Simulation summary

Compound & Space group & System & Functional & Result \\
\hline
Ga4Al3N7 & R3m & - & r2SCAN & mean electron effective mass 0.36 electron masses \\
Rb2Sb4S7 & P-1 & 121Sb nuclear gamma resonance (NGR) spectrum & r²SCAN+rVV10 & mean isomer shift against InSb -4.47 mm/s \\